DFT results

| Crystal | Space group | Case | Functional | Remark | Result |
|---|---|---|---|---|---|
| KLuTe4 | P4/nbm | - | PET-OMat-S (machine-learned potential) | - | atomic volume 34.2 Å³ per atom |
| ScHfAu2 | Fm-3m | - | PET-OMat-S (machine-learned potential) | - | min. optical phonon freq. at Γ (imag. as negative) 37.81 cm⁻¹ |
| trigonal germanium dioxide (01-11)/α-AlAsO4(10-12) stack, lattice match 4 | - | - | r2SCAN+rVV10 | - | minimum atom–atom distance between film and substrate 1.71 Å |
| Al2Ba3P4 | Pnma | holes in the valence band | HSE06+SOC | - | peak thermoelectric power factor per relaxation time at 300 K 7.8 ×10¹⁰ W/(m K² s); peak thermoelectric power factor per relaxation time at 600 K 14 ×10¹⁰ W/(m K² s); peak thermoelectric power factor per relaxation time at 900 K 17 ×10¹⁰ W/(m K² s) |
| GeMgSr | P4/nmm | - | r2SCAN | - | DOS(EF) 0.019 per eV per atom |
| I-42d MgSiAs2(110) on I-42d AgAlS2(110), fit 2 | - | - | HSE06 | this method missed its lab check | hole barrier from MgSiAs2 into AgAlS2 1.32 eV; electron barrier from AgAlS2 into MgSiAs2 -0.12 eV |
| Cl4FeMn | C2/m | - | r2SCAN+U+rVV10 | - | Curie–Weiss temperature 8.3 K |
| CuLa6Zn5 | Immm | - | r2SCAN | - | ratio of absorption cross-section to particle volume for a small sphere suspended in water at wavelengths of 400 to 700 nm 20 μm²/μm³; ratio of absorption cross-section to particle volume for a small sphere suspended in water at wavelengths of 700 to 1350 nm 5.3 μm²/μm³ |
| La3ZnZrSe7 | P63 | - | r2SCAN | - | bulk modulus 43 GPa |
| Pd3Pt5 | P4/mmm | - | r2SCAN | - | slope of ln(magnetic moment) vs. ln(volume) 6.71; bulk modulus under hydrostatic loading 232 GPa |
| amorphous indium tin gallium oxide (In0.45Sn0.29Ga0.26O1.645) | - | - | r2SCAN+rVV10 | a learned potential made the glass | mass density (ρ) 6.513 g/cm3; Young's modulus 110.739 GPa; mean number of nearest neighbours around a cation 5.535; bond length (mean) 2.076 Å; formation energy per atom (E_form) -1.833 eV/atom |
| Nb7Ru | I4/mmm | - | HSE06 | - | calculated Eg 0.00 eV |
| Ag3Ti | Fm-3m | - | PBEsol | - | ΔHf 0.07 eV/atom |
| O6Ti2Zr | P1 | - | r2SCAN | signs depend on the cell's orientation | e31 component of the piezoelectric stress tensor -0.05 C m⁻²; e32 component of the piezoelectric stress tensor 0.15 C m⁻²; e33 component of the piezoelectric stress tensor -0.05 C m⁻²; e34 component of the piezoelectric stress tensor 0.09 C m⁻²; e35 component of the piezoelectric stress tensor -0.14 C m⁻²; e36 component of the piezoelectric stress tensor 0.06 C m⁻² |
| InIr3Na4S8 | R-3m | - | r2SCAN shifted to the HSE06 gap | - | refractive index n (λ → ∞) 2.67; electronic dielectric constant 7.11; 589 nm refractive index 2.90; optical anisotropy Δn in the long-wavelength limit 0.390; birefringence at 589 nm 0.482; direct absorption edge (α = 1 μm⁻¹) 2.47 eV |
| GeSe5Sr4 | I4 | - | r2SCAN | - | Kurtz–Perry effective second-harmonic generation coefficient dKP 12.6 pm/V; maximum second-order NLO coefficient d for co-polarized fundamental and SH waves 20.5 pm/V; Miller's delta 0.116 pm/V |
| AlAuCu | I4mm | - | r2SCAN | - | bulk modulus 149 GPa |
| amorphous As29Ge10In9Se52 | - | - | r2SCAN+rVV10 | a learned potential made the glass; this method failed its lab check; its conductivities tend to be low | κAF at 300 K 0.154 W/(m·K); thermal diffusivity at 300 K 0.112 mm²/s |
| GeK2O2 | P-1 | - | r2SCAN | - | mean Bader effective charge QB of K 0.82 e; mean Bader effective charge QB of Ge 1.12 e; mean Bader effective charge QB of O -1.38 e |
| In2Mg7Pd2 | Immm | - | r2SCAN | - | shear modulus 26.9 GPa; Young's modulus 70.2 GPa; negative ratio of transverse to axial strain 0.30; calculated density 4.61 g/cm3; bulk modulus under hydrostatic loading 58.6 GPa; universal elastic anisotropy (AU) 1.3 |
| Ti6Al2C | Fm-3m | - | r2SCAN | - | reflection dip wavelength λ_dip 580 nm; reflectivity at the bottom of the spectral dip 47 % |
| In3S8Sc3Ti | R-3m | - | r2SCAN | - | B/G 1.50; longitudinal sound velocity vL 4.69 km/s; sound velocity vT (shear mode) 2.79 km/s; average elastic wave velocity vm 3.09 km/s; θD 323 K; amorphous limit of the lattice thermal conductivity 0.71 W/(m·K) |
| CrB-type SiY | - | - | PBEsol | - | mean density of states in a window of roughly ±0.2 eV centred on EF 0.532 states/eV per atom; mean Fermi speed 4.229 10⁵ m/s |
| C14H18Fe | P-1 | - | r2SCAN+rVV10 | - | EFG tensor eigenvalue Vzz for Fe 4.86 ×10²¹ V/m²; Fe quadrupolar asymmetry parameter ηQ 0.45 |
| Ni3TiSb2(PO4)6 | R3 | - | r2SCAN+U shifted to the HSE06 gap | - | calculated E_onset − Eg 0.21 eV; direct absorption edge (α = 10 μm⁻¹) 3.96 eV; direct absorption coefficient at 589 nm 0.00 per μm; maximum theoretical PV efficiency for a 0.5-micrometer-thick absorber (direct absorption only) 7.3 % |
| Cs2NaMnO4 | P21/m | - | r2SCAN+U | - | magnitude of the Mn quadrupole coupling constant 5.05 MHz; highest nuclear quadrupole resonance frequency of manganese 1.41 MHz |
| pyrite-type As2Pd | - | CB electrons | HSE06+SOC | - | Seebeck coefficient at 900 K and a carrier concentration of 1e+18 cm⁻³ 30 μV K⁻¹; Seebeck coefficient at 900 K and a carrier concentration of 1e+19 cm⁻³ 29 μV K⁻¹; Seebeck coefficient at 900 K and a carrier concentration of 1e+20 cm⁻³ 21 μV K⁻¹; Seebeck coefficient at 900 K and a carrier concentration of 1e+21 cm⁻³ -47 μV K⁻¹ |
| Ca2Sb2Zn | Cmc21 | - | r2SCAN+SOC | The undoped crystal's own electrons and holes change the coefficient by 10 μV/K or more up to 10¹⁸ per cm³ at 600 K and up to 10¹⁹ at 900 K, and the second set's often at heavier doping and lower temperature too. Those values, of which some even have their sign reversed, hang on the gap, and on giving electrons and holes the same relaxation time. r2SCAN usually makes a gap too narrow. HSE06 gives these bands a gap of 0.49 eV | S (undoped, 600 K) -43 μV K⁻¹; S (undoped, 900 K) -43 μV K⁻¹ |
| BCu4Ni2Ti2 | I4/mmm | - | PBEsol | - | ΔHf -0.04 eV/atom |
| La2Zn3In5 | Ibam | - | r2SCAN | - | ΔHf -0.48 eV/atom |
| C2MgO4 | P21/c | - | r2SCAN shifted to the HSE06 gap | - | refractive index at 589 nm approximately along c* 1.59; index of refraction along b at a wavelength of 589 nm 1.60; RI at 589 nm (vibration direction 4° from a) 1.85 |
| KNpSnCl6 | P-31c | - | r2SCAN+rVV10 | - | ΔHf -1.98 eV/atom |